With DFT-r2SCAN, we obtain for Sc₃PtIn₃Sn₂ intermetallic (P-62m, no. 189) an In 5p electron count per atom (filled states) of 2.3, an occupied In 5p band center relative to the Fermi level of -3.98 eV, a Sn 5s electron count per atom (filled states) of 1.3, an occupied Sn 5s band center relative to the Fermi level of -8.34 eV, a Sn 5p electron count per atom (filled states) of 3.1 and an occupied Sn 5p band center relative to the Fermi level of -3.26 eV.
Calculations on the sodium lithium aluminum hydride Na₂LiAlH₆ (R-3, no. 148) with DFT-r2SCAN yield an Al 3p electron count per atom (filled states) of 2.2, a centre of gravity of the occupied Al 3p states with respect to the top of the valence band of -3.29 eV, a H 1s electron count per atom (filled states) of 1.4 and a centre of gravity of the occupied H 1s states with respect to the top of the valence band of -2.53 eV.
Calculations on the iron platinum germanide Fe₅Pt₆Ge (Immm, no. 71) with DFT-r2SCAN yield a Ge 4p electron count per atom (filled states) of 3.0 and an occupied Ge 4p band center relative to the Fermi level of -5.12 eV.
Calculations on Ta2V3Ru (R-3m) with DFT-r2SCAN yield a Ta 5d electron count per atom (filled states) of 4.0, an occupied Ta 5d band center relative to the Fermi level of -2.25 eV, a V 3d electron count per atom (filled states) of 3.9, an occupied V 3d band center relative to the Fermi level of -1.96 eV, a Ru 4d electron count per atom (filled states) of 7.2 and an occupied Ru 4d band center relative to the Fermi level of -3.55 eV.